Simulation summary

cubic dysprosium oxide [Ia3̄], C interstitial defect by r2SCAN with HSE06 band edges => photoluminescence linewidth at 300 K for recombination of a valence-band hole with the defect in charge state +1 0.79 eV
monoclinic Sr₂Si₂Se₅ [P2₁/c], Sr vacancy, on the 4e position, fractional coordinates 0.02, 0.16, 0.47 by r2SCAN+rVV10 with HSE06 band edges (remark: further charges may be stable) => luminescence band width at 300 K for capture of an electron by the defect with charge +1 0.45 eV
monoclinic Cu₂ZnSiTeS₃ [Cm], substitutional P impurity at the Si site by r2SCAN with HSE06 band edges => luminescence band width at 300 K for capture of an electron by the defect with charge +1 0.38 eV
tetragonal SrMgSbF [P4/nmm], substitutional Nd impurity at the Sr site by r2SCAN with HSE06 band edges (remark: further charges may be stable) => photoluminescence linewidth at 300 K for recombination of a valence-band hole with the defect in charge state 0 0.32 eV